Computed values

Crystal  Space group  Case  Method  Remark  Result
thallium copper selenide TlCu3Se2  C2/m, No. 12  CB electrons  r²SCAN with spin–orbit coupling  The undoped crystal's own electrons and holes change the coefficient by 10 μV/K or more up to 10¹⁸ per cm³ at 300 K, up to 10²⁰ at 600 K and up to 10²⁰ at 900 K, and the second set's often at heavier doping and lower temperature too. Those values hang on the gap, and on giving electrons and holes the same relaxation time. r2SCAN usually makes a gap too narrow. HSE06 gives these bands a gap of 0.62 eV  Seebeck coefficient at 900 K (doping 1e+18 per cm³) -91 μV/K; Seebeck coefficient at 900 K (doping 1e+19 per cm³) -104 μV/K; Seebeck coefficient at 900 K (doping 1e+20 per cm³) -175 μV/K; Seebeck coefficient at 900 K (doping 1e+21 per cm³) -101 μV/K
MoAl5 intermetallic  P6322, No. 182  CB electrons  r²SCAN with spin–orbit coupling  The undoped crystal's own electrons and holes change the coefficient by 10 μV/K or more up to 10²¹ per cm³ at 300 K, up to 10²¹ at 600 K and up to 10²¹ at 900 K, and the second set's often at heavier doping and lower temperature too. Those values hang on the overlap, and on giving electrons and holes the same relaxation time. HSE06 gives these bands no gap  Seebeck coefficient at 900 K (doping 1e+20 per cm³) -1 μV/K; Seebeck coefficient at 900 K (doping 1e+21 per cm³) 0 μV/K
Sr2SnS3  Immm  electrons  r²SCAN with spin–orbit coupling  -  Seebeck coefficient at 900 K (doping 1e+18 per cm³) -671 μV/K; Seebeck coefficient at 900 K (doping 1e+19 per cm³) -472 μV/K; Seebeck coefficient at 900 K (doping 1e+20 per cm³) -277 μV/K; Seebeck coefficient at 900 K (doping 1e+21 per cm³) -93 μV/K
scandium indium telluride ScInTe3  Cmc21, No. 36  CB electrons  r²SCAN with spin–orbit coupling  The undoped crystal's own electrons and holes change the coefficient by 10 μV/K or more up to 10¹⁸ per cm³ at 600 K and up to 10¹⁹ at 900 K, and the second set's often at heavier doping and lower temperature too. Those values hang on the gap, and on giving electrons and holes the same relaxation time. r2SCAN usually makes a gap too narrow. HSE06 gives these bands a gap of 0.86 eV  Seebeck coefficient at 900 K (doping 1e+18 per cm³) -42 μV/K; Seebeck coefficient at 900 K (doping 1e+19 per cm³) -300 μV/K; Seebeck coefficient at 900 K (doping 1e+20 per cm³) -269 μV/K; Seebeck coefficient at 900 K (doping 1e+21 per cm³) -94 μV/K
Ag2SiTe3  Cmc21, No. 36  CB electrons  r²SCAN with spin–orbit coupling  The undoped crystal's own electrons and holes change the coefficient by 10 μV/K or more up to 10¹⁹ per cm³ at 900 K, and the second set's often at heavier doping and lower temperature too. Those values hang on the gap, and on giving electrons and holes the same relaxation time. r2SCAN usually makes a gap too narrow. HSE06 gives these bands a gap of 1.12 eV  Seebeck coefficient at 900 K (doping 1e+18 per cm³) -190 μV/K; Seebeck coefficient at 900 K (doping 1e+19 per cm³) -464 μV/K; Seebeck coefficient at 900 K (doping 1e+20 per cm³) -294 μV/K; Seebeck coefficient at 900 K (doping 1e+21 per cm³) -122 μV/K
Sr3(BO3)As  P63/mmc, No. 194  CB electrons  HSE06 with spin–orbit coupling  -  Seebeck coefficient at 900 K (doping 1e+18 per cm³) -519 μV/K; Seebeck coefficient at 900 K (doping 1e+19 per cm³) -328 μV/K; Seebeck coefficient at 900 K (doping 1e+20 per cm³) -182 μV/K; Seebeck coefficient at 900 K (doping 1e+21 per cm³) -116 μV/K
cubic Sc2O3  Ia-3  holes  r²SCAN with spin–orbit coupling  -  Seebeck coefficient at 900 K (doping 1e+18 per cm³) 825 μV/K; Seebeck coefficient at 900 K (doping 1e+19 per cm³) 626 μV/K; Seebeck coefficient at 900 K (doping 1e+20 per cm³) 428 μV/K; Seebeck coefficient at 900 K (doping 1e+21 per cm³) 227 μV/K
luzonite-type InGa3P4  -  free holes  r²SCAN with spin–orbit coupling  -  Seebeck coefficient at 900 K (doping 1e+18 per cm³) 689 μV/K; Seebeck coefficient at 900 K (doping 1e+19 per cm³) 491 μV/K; Seebeck coefficient at 900 K (doping 1e+20 per cm³) 296 μV/K; Seebeck coefficient at 900 K (doping 1e+21 per cm³) 123 μV/K